| Compound | Symmetry | Case | Method | Phosphorus heat of solution [eV] | Heat of solution of phosphorus at its solubility limit [eV] | P impurity relaxation volume Ω_rel [Å³] | Change in heat of solution ΔH_sol on going from the elemental reference to saturation [eV] |
|---|---|---|---|---|---|---|---|
| RhPt2Si6 | Immm, no. 71 | isolated P impurity | r²SCAN | 0.69 | 1.35 | 0.9 | 0.66 |